Computed values

Crystal & Space group & Case & Functional & Remark & Result \\
\hline
Mo₃Sn₂V₃ & R32, #155 & 1 + 1 superlattice & LDA & - & density of states within about 0.4 eV of the Fermi level 0.601 states/eV per atom \\
tristrontium silicate & P4/ncc, #130 & - & r²SCAN+U, at the excited state's structure & - & depth of Ce³⁺'s 5d level below the conduction band 1.20 eV \\
C₂H₂O₄·2H₂O & P2₁/c, #14 & - & r²SCAN+rVV10 & - & energy above hull 47 meV/atom; cohesive energy 4.41 eV/atom; density 1.83 g/cm³ \\
CaNi4As2 & P42/mnm & - & r2SCAN & - & states at the Fermi level 0.70 per eV per atom \\
Al₁₁NO₁₅ & P1, #1 & V_N center & r²SCAN with HSE06 band edges & further charges may be stable & zero phonon line (electron capture at charge +2) 4.24 eV; relaxation energy (electron capture at charge +2) 1.45 eV; mean phonon energy (electron capture at charge +2) 72 meV; lower bound on the Huang Rhys factor (electron capture at charge +2) 20.2; classical barrier to nonradiative capture (electron capture at charge +2) 1.34 eV; emission peak if radiative (electron capture at charge +2) 2.79 eV \\
Li₂OSbSc & P4/mmm, #123 & - & r2SCAN & - & reflectance (450 nm) 35 %; reflectance (550 nm) 35 %; reflectance (633 nm) 34 %; reflectance (650 nm) 34 % \\
Ga2AlP2As & P3m1 & - & PET-MAD-S 1.6 (machine-learned potential) & without LO-TO splitting & top optical phonon 432 cm⁻¹ \\
Zn2RhCu & P4mm & - & MS1 & - & volume 13.0 Å³ per atom \\
fergusonite LaNbO4 & C2/c & Sb substituting for Nb, 1 in 4 & PBEsol & doubtful: the cell's symmetry or starting geometry may have kept it from a lower structure & lattice constant a 7.584 Å; lattice constant b 11.51 Å; lattice constant c 5.364 Å; mean distance from the doped site to its 4 nearest neighbours 1.899 Å \\
Pd15ZnBi4 & P4/mmm & - & r2SCAN & - & colour CIELAB (L*) 85; colour CIELAB (a*) 0.00; colour CIELAB (b*) 2; colour CIELAB (C*) 2 \\
palladium dioxide & P6₃mc, #186 & at 300 K & r²SCAN+rVV10 & - & lattice thermal conductivity 200 W/(m K); isotopically pure lattice thermal conductivity 250 W/(m K); lattice thermal conductivity in 100 nm grains 69 W/(m K); lattice thermal diffusivity 77 mm²/s; isochoric heat capacity 2.59 MJ/(m³ K); heat capacity weighted anharmonic linewidth percent of frequency 0.19 \\
2H-CuO₂Sc & - & Y_Sc center, 1 in 8 & SOGGA & - & substitution energy 0.27 eV \\
TaVW₃ & Cmcm, #63 & - & r2SCAN & - & reflectance (450 nm) 54 %; reflectance (550 nm) 56 %; reflectance (633 nm) 58 %; reflectance (650 nm) 59 % \\
Ga₂IrLaPt & P4/nmm, #129 & - & r2SCAN & - & states at the Fermi level per eV per atom of its element (La 5d) 0.65; states at the Fermi level per eV per atom of its element (La 4f) 0.086; states at the Fermi level per eV per atom of its element (Ir 5d) 0.23; states at the Fermi level per eV per atom of its element (Pt 5d) 0.24; states at the Fermi level per eV per atom of its element (Ga 4s) 0.046; states at the Fermi level per eV per atom of its element (Ga 4p) 0.44 \\
ordered Ba₀.₅Sr₀.₅Te₂ & P4/nbm, #125 & conduction-band electrons & HSE06+SOC & - & Seebeck coefficient at 900 K (doping 1e+18 per cm³) -567 μV/K; Seebeck coefficient at 900 K (doping 1e+19 per cm³) -552 μV/K; Seebeck coefficient at 900 K (doping 1e+20 per cm³) -359 μV/K; Seebeck coefficient at 900 K (doping 1e+21 per cm³) -176 μV/K \\
CdNa₄O₆Te & C2, #5 & - & r2SCAN & - & hole mass (along b) 9.3 m_e; hole mass (at 2° from [101]) 9.5 m_e; hole mass (at 2° from [10−1]) 13 m_e \\
Al₂MgSeTe₃ & P1, #1 & conduction-band electrons & r²SCAN+SOC & - & Seebeck coefficient at 600 K (doping 1e+18 per cm³) -546 μV/K; Seebeck coefficient at 600 K (doping 1e+19 per cm³) -352 μV/K; Seebeck coefficient at 600 K (doping 1e+20 per cm³) -193 μV/K; Seebeck coefficient at 600 K (doping 1e+21 per cm³) -88 μV/K \\
BiCoMg₃₀O₃₂ & P4/mmm, #123 & - & r²SCAN+U & - & energy above hull 70 meV/atom; density 4.07 g/cm³; formation energy with spin-orbit coupling -2.853 eV/atom \\
C₁₅H₁₂N₄ & P1̄, #2 & - & r²SCAN+rVV10 shifted to the HSE06 gap & - & refractive index at long wavelengths 1.79; electronic permittivity 3.20; refractive index at 589 nm 1.84; birefringence at long wavelengths 0.499; birefringence at 589 nm 0.562; Abbe number 22 \\
NiTi2NbN5 & R3m & - & r2SCAN & - & volume 10.6 Å³ per atom \\
Ag2Zn(SCN)4 & C2/c & - & r2SCAN & - & electron Frohlich coupling 3.08; electron polaron binding 72 meV; electron polaron mass 3.0 m_e; hole Frohlich coupling 5.48; hole polaron binding 126 meV; mean longitudinal polar phonon 21 meV \\
Ba₃Fe₂Ge₄O₁₄ & C2, #5 & - & r²SCAN+U and HSE06 & signs depend on the cell's orientation & piezoelectric stress coefficient (e34) 0.07 C/m²; piezoelectric stress coefficient (e36) 0.47 C/m² \\
Br₄Cl₂K₂Ru & C2/m, #12 & - & r²SCAN+rVV10 & - & energy of formation -1.27 eV per atom \\
AuRbTe₃Y & Cmcm, #63 & - & r²SCAN+rVV10 & - & mean interband ε2 from 800 to 2500 nm 6.8 \\
rhodium tetrafluoride & Fdd2, #43 & - & r2SCAN & - & energy of formation -1.65 eV per atom \\
bixbyite indium oxide & Ia3̄, #206 & W_In center, site 24d at 0.28 0 0.25 & r²SCAN with HSE06 band edges & further charges may be stable; Its formation energy is below zero at every Fermi level, so either the crystal takes up this defect in bulk, or a competing phase that would limit it isn't listed & transition level above valence band (+3/+2) 2.01 eV \\
Ca₂Te₃Zn & P6₃22, #182 & - & HSE06 & - & calculated band gap 0.17 eV \\
Zn2SeS & P-4m2 & - & r²SCANh & - & net moment 0.00 μB per atom \\
Sc6ZnSb2 & P-62m & - & PBEsol & - & density of states within about 0.4 eV of the Fermi level 1.309 states/eV per atom; shear modulus (Hill average) 47.92 GPa; Young's modulus (Hill average) 119.3 GPa; elastic constant C11 147.0 GPa; elastic constant C12 55.68 GPa; elastic constant C13 48.70 GPa \\
Cr₄LiNiSe₈ & F4̄3m, #216 & - & r2SCAN & - & electrons per atom (filled shells, Ni 3d) 8.5; band centre from the Fermi level (filled shells, Ni 3d) -2.51 eV; electrons per atom (filled shells, Cr 3d) 4.7; band centre from the Fermi level (filled shells, Cr 3d) -2.13 eV; electrons per atom (filled shells, Se 4p) 4.6; band centre from the Fermi level (filled shells, Se 4p) -2.89 eV \\
CaLaFeCrO6 & Pc & - & r²SCAN+U & - & Curie Weiss temperature -87 K \\
tungsten & P6/mmm, #191 & - & LDA & - & lowest optical phonon at the zone centre (negative if imaginary) -199.4 cm⁻¹ \\